Compound; Space group; Method; Remark; Result; experiment
orthorhombic HfZr₂Ta₂O₁₁; Pnna; r²SCAN; -; "calculated density 7.59 g/cm3; ΔE vs. competing phases 33 meV/atom; cohesive energy 7.49 eV/atom"; -
Fe₀.₇₇Ni₀.₀₉B₀.₁₄ metallic glass; -; r²SCAN; "a learned potential made the glass; some cells are partly ordered"; mass density (ρ) 7.55 g/cm3; -
triclinic AlSi₃; P1̄; r²SCAN; -; "calculated density 2.33 g/cm3; ΔE vs. competing phases 84 meV/atom; cohesive energy 4.32 eV/atom; N(E_F) 0.10 per eV per atom"; -
Cu3GeS4; P-43m; r²SCAN+rVV10; -; "calculated density 4.58 g/cm3; ΔE vs. competing phases 7 meV/atom; cohesive energy 4.02 eV/atom; N(E_F) 0.60 per eV per atom"; -
cubic Gd₃ScO₆; Ia3̄; r²SCAN; -; "calculated density 6.90 g/cm3; ΔE vs. competing phases 42 meV/atom; cohesive energy 7.03 eV/atom"; -
Th3HfO8; Pm-3m; r²SCAN+rVV10; -; "calculated density 10.23 g/cm3; ΔE vs. competing phases 104 meV/atom; cohesive energy 8.09 eV/atom"; -
monoclinic aluminum sulfide; C2/m; HSE; -; "calculated density 2.783 g/cm3; average nearest-neighbor distance 2.355 angstrom; unit-cell edge length a 6.017 angstrom; length of lattice vector b 10.41 angstrom; length of lattice vector c 6.091 angstrom; angle β between the conventional lattice vectors a and c 110.0 deg"; Al2S3 (wurtzite, P63mc): density = 2.55 g/cm³
monoclinic Ag₃InCl₈; C2/m; r²SCAN+rVV10; -; calculated density 4.15 g/cm3; -
monoclinic Ba₂Hf₃O₈; C2/m; r²SCAN; -; "calculated density 7.31 g/cm3; ΔE vs. competing phases 104 meV/atom; cohesive energy 7.11 eV/atom"; -
rhombohedral SrPtI₆; R3̄m; r²SCAN+D3(BJ); -; "calculated density 5.032 g/cm3; average nearest-neighbor distance 2.773 angstrom; unit-cell edge length a 12.25 angstrom; length of lattice vector c 7.958 angstrom; average distance from the I site to its first coordination shell 2.697 angstrom"; -
a-In₀.₄₂Ga₀.₂₈Sn₀.₁₉Zn₀.₁₁O₁.₅₄; -; r²SCAN+rVV10; a learned potential made the glass; "mass density (ρ) 6.309 g/cm3; modulus of elasticity 111.666 GPa; ⟨CN_cation⟩ 5.246; average bond length 2.063 angstrom; energy of formation -1.821 eV/atom"; -
tetragonal Mg₄Hg₂Si; P4/mmm; r²SCAN; -; "calculated density 5.98 g/cm3; ΔE vs. competing phases 63 meV/atom; cohesive energy 1.93 eV/atom; N(E_F) 0.17 per eV per atom"; -
monoclinic Cs₁₂Ag₅Bi₆CuBr₃₆; C2/m; HSE; -; calculated density 4.71 g/cm3; -
ferrous metasilicate orthopyroxene; -; r²SCAN+U+rVV10; -; "calculated density 4.03 g/cm3; ΔE vs. competing phases -4 meV/atom"; density = 4.002 g/cm³ (ferrosilite (orthorhombic pyroxene), single crystal, 298 K)
RbHfON; R3m; r²SCAN+rVV10; -; "calculated density 8.00 g/cm3; ΔE vs. competing phases 109 meV/atom; cohesive energy 5.92 eV/atom"; -
cubic NaScTa₂O₆; Fm3̄m; GGA-PBEsol; -; "calculated density 7.070 g/cm3; average nearest-neighbor distance 2.140 angstrom; unit-cell edge length a 7.905 angstrom; mean distance d_avg of the 12 nearest atoms from the Sc site 2.795 angstrom"; -
orthorhombic Tb₂SbSe; Pmmn; r²SCAN+rVV10; -; "calculated density 8.08 g/cm3; ΔE vs. competing phases 9 meV/atom; N(E_F) 0.31 per eV per atom"; -
olivine-type cadmium orthogermanate; Pnma; r²SCAN; -; "calculated density 6.23 g/cm3; ΔE vs. competing phases -33 meV/atom; cohesive energy 4.02 eV/atom"; density = 6.4 g/cm³ (olivine, direct density measurement)
orthorhombic AgGaTeSe; I2₁2₁2₁; r²SCAN+rVV10; -; "calculated density 5.85 g/cm3; ΔE vs. competing phases 14 meV/atom; cohesive energy 3.23 eV/atom"; -
tetragonal Zr₃Si; I4/mmm; r²SCAN; elastically unstable; calculated density 6.18 g/cm3; -
tetragonal Mn₉Ag₂Al₅; P4mm; r²SCAN; -; "calculated density 6.17 g/cm3; ΔE vs. competing phases 46 meV/atom; cohesive energy 3.47 eV/atom; N(E_F) 0.44 per eV per atom"; -
orthorhombic Mg₅InGa₂; Imm2; r²SCAN; -; calculated density 3.80 g/cm3; -
Ta₂AlC MAX phase; P6₃/mmc; r²SCAN; -; "calculated density 11.67 g/cm3; ΔE vs. competing phases 5 meV/atom; cohesive energy 7.37 eV/atom; N(E_F) 0.31 per eV per atom"; density = 11.46 g/cm³
orthorhombic Al₄SiC₄; Pmmn; r²SCAN; -; "calculated density 3.05 g/cm3; ΔE vs. competing phases 49 meV/atom; cohesive energy 5.69 eV/atom"; Al4SiC4 (hexagonal, P63mc): density = 3.03 g/cm³